First-principles data

With the study of adsorption in HSE06 (starting from r²SCAN+rVV10's structures), we obtain for the (010) surface of Ag3AsSe4 (Pmn21) an E_ads of CO (HSE06) of -0.16 eV.